When tetragonal intermetallic TaWRh₆ [No. 123] is calculated with r²SCAN, the nearest-neighbour spacing d(Rh–Rh) is 2.68 Å, the W–Rh nearest-neighbor distance is 2.70 Å and the Ta–Rh nearest-neighbor distance is 2.72 Å.